DFT results

## Au1 Ti2 V1 (space group P4/mmm)
PBEsol+SOC results
remark: doubtful: it includes the strain energy of another functional's geometry
total-energy difference E − E_P42/mmc: 48.47 meV atom⁻¹

## Au3 Pt1 Sb1 Sc4 Sn3 (space group R3m)
r2SCAN+rVV10 results
computed minimum vertical gap between the valence and conduction bands: 0.26 eV

## amorphous Hf79Zr21 oxynitride with 7% N
r2SCAN+rVV10 results
remark: a learned potential made the glass
mean Born effective charge of hafnium: 5.03 e
mean Born effective charge of nitrogen: -3.17 e
mean Born effective charge of oxygen: -2.57 e
mean Born effective charge of zirconium: 5.15 e

## Zn2PtO4 (space group Imma), Imma order with 62% unlike pairs
LDA results
formation energy per atom: -0.98 eV atom⁻¹

## Mo1 Se6 V2 (space group P-1)
r2SCAN+rVV10 results
formation energy per atom: -0.71 eV atom⁻¹

## Al3 In1 N3 P1 (space group Amm2)
PET-OMat-S (machine-learned potential) results
minimum optical phonon frequency ω_min at the Γ point (imaginary modes negative): 95.94 cm^-1

## Ce3CuGeS7 (space group P63)
r²SCAN results
average Bader volume per Ce atom: 20.0 Å3
average Bader volume per Cu atom: 13.1 Å3
average Bader volume per Ge atom: 12.1 Å3
average Bader volume per S atom: 26.1 Å3

## MnGeO4 (space group I41md)
r²SCAN results
average volume per atom: 9.3 Å³/atom

## O4 Po1 Ti1 (space group P2/c)
r2SCANh results
average volume per atom: 11.8 Å³/atom

## wurtzite zinc monoselenide
r²SCAN results
temperature coefficient of the conduction band edge at room temperature (fixed lattice): -0.19 meV/K
CBM ZPR (fixed lattice): -24 meV
fixed-lattice ΔE_CBM(300 K): -68 meV

## B4 Hf1 Sc1 (space group P6/mmm)
r²SCAN results
remark: metallic, and in good metals electrons carry most of the heat
electronic heat conductivity λ_e at room temperature by the Wiedemann–Franz–Lorenz law: 98 W m-1 K-1
Pugh's ductility index (B/G): 0.97
longitudinal elastic wave velocity (v_l): 8.48 km/s
transverse speed of sound: 5.59 km/s
mean acoustic wave velocity: 6.12 km/s
Θ_D: 847 K
minimal lattice thermal conductivity (k_min): 2.4 W m-1 K-1

## Co2 Ir1 Ta1 (space group I-4m2)
r²SCAN results
abs(m_spin) on Ta (SOC): 0.20 μ_B
abs(m_spin) on Ir (SOC): 0.15 μ_B
total spin moment (SOC included): 2.62 μB per formula unit

## Fe1 Ir1 O6 Tl1 (space group P312)
r2SCAN+U results
formation energy per atom: -1.03 eV atom⁻¹

## Ag1 Bi1 Cs1 Rb1 (space group Ama2)
r2SCAN+rVV10 shifted to the HSE06 gap results
computed offset of the absorption onset above the band gap: 0.51 eV
E_onset (direct absorption, α = 10/μm): 2.13 eV
direct-transition absorption coefficient α(589 nm): 8.6 per μm
ideal solar cell efficiency η (thickness L = 0.5 μm, direct absorption): 18.9 %

## Au4 P10 Pb1 (space group R3m)
HSE06 results
computed bandgap energy: 0.66 eV

## As1 O5 Ta1 (space group P4/n)
r²SCAN results
bulk modulus B: 75.3 GPa

## Ba2Sr2SnTe5 (space group C2)
HSE06 results
formation energy per atom: -1.63 eV atom⁻¹

## γ′-gallium monoselenide, at 300 K
r2SCAN+rVV10 results
lattice thermal conductivity along the a axis within a single 100 nm grain: 10 W m-1 K-1
grain-interior phonon thermal conductivity parallel to b at 100 nm grain size: 10 W m-1 K-1
κ_L ∥ c (within one 100 nm grain): 0.76 W m-1 K-1

## film of cubic Ge(100) on hexagonal BaAgP(10-10)
r2SCAN+rVV10 results
work per unit area to separate the interface into two free surfaces: 1.29 J/m²
shortest interatomic distance across the interface: 2.37 Å
interface dipole Δ: 0.911 eV

## Ir12 Si7 Sr2 (space group P-3)
r²SCAN results
nearest-neighbour Ir–Si distance: 2.38 Å
nearest-neighbour Sr–Si distance: 3.10 Å

## Ga3 Nb1 Ti4 (space group I4/mcm)
r²SCAN results
magnetic moment per atom: 0.34 Bohr magnetons per atom

## Ca1 N4 Y2 Zr1 (space group P2/m)
r²SCAN results
average Bader volume per Ca atom: 11.1 Å3
average Bader volume per Y atom: 12.8 Å3
average Bader volume per Zr atom: 11.7 Å3
average Bader volume per N atom: 15.7 Å3

## La1 Nb1 O6 Sr2 (space group C2/m)
r²SCAN results
electron effective mass m_n* (density of states): 2.3 m0
N_c at room temperature: 8.5e+19 cm^-3
splitting between the lowest and second-lowest conduction bands: 0.25 eV
hole eff. mass: 3.5 m0
hole density-of-states effective mass: 4.0 m0
N_V (300 K): 2e+20 cm^-3

## Cu1 Ga1 Ge2 Y2 (space group Pmm2)
r²SCAN results
optical reflectivity R at 450 nm: 43 %
optical reflectivity R at 550 nm: 48 %
optical reflectivity R at 633 nm: 53 %
optical reflectivity R at 650 nm: 54 %

## Ag2PdCl5 (space group Cmcm)
r2SCAN+rVV10 results
plasma energy ħω_p: 2.32 eV
Fermi-surface rms average of v_F: 7.86 ×10⁵ m/s
electrical resistivity times electron MFP: 72.6 ×10⁻¹⁶ Ω m²
smallest principal plasma frequency: 0.21 eV
highest plasma frequency ω_p in any direction: 4.00 eV
ρλ product along the best axis: 24.4 ×10⁻¹⁶ Ω m²

## C10H10Cl4MnN2 (space group C2/c)
r2SCAN+rVV10 results
E above hull: 181 meV atom⁻¹
cohesive energy (E_coh): 4.74 eV atom⁻¹
density: 1.96 g/cc

## Y3GaC (space group Pm-3m)
r²SCAN results
density: 5.06 g/cc
ΔE vs. competing phases: 8 meV atom⁻¹
cohesive energy (E_coh): 5.17 eV atom⁻¹
D(E_F): 0.07 per eV per atom

## Cr(O2)F4 (space group P-1)
r2SCAN+rVV10 results
electron effective mass: 11.00 m0

## C14H20CuN4O12Zn (space group P-1)
r2SCAN+rVV10 results
3d-projected electron count per Zn site in the occupied bands: 10
centroid of the occupied Zn 3d PDOS (E_VBM = 0): -5.40 eV
2p-projected electron count per C site in the occupied bands: 2.2
centroid of the occupied C 2p PDOS (E_VBM = 0): -6.33 eV
2p-projected electron count per O site in the occupied bands: 4.7
centroid of the occupied O 2p PDOS (E_VBM = 0): -4.91 eV

## Ba1 Co1 Ga6 (space group P4/mmm)
r²SCAN results
average Bader volume per Ba atom: 25.0 Å3
average Bader volume per Co atom: 15.2 Å3
average Bader volume per Ga atom: 19.2 Å3

## Gd2Ti2O7 (gadolinium titanate) (space group Cmc2_1)
r²SCAN results
average Gd Bader charge: 2.21 e
average Ti Bader charge: 2.29 e
average O Bader charge: -1.29 e

## Pd2 Sn2 Sr1 (space group C2/m)
r²SCAN results
imaginary part of the dielectric constant due to interband transitions at 3 eV: 7.3
imaginary part of the dielectric constant due to interband transitions at 5 eV: 5.9